According to r2SCAN+rVV10 and r2SCAN, cesium guanidinate (CH₄CsN₃) (space group #62) has a hole Fröhlich coupling constant of 10.6 and an average LO phonon energy of 22 meV.
According to r²SCAN, RhSi₂O(PO₄)₃ (space group #150) has a hole Fröhlich coupling constant of 6.32 and an average LO phonon energy of 102 meV.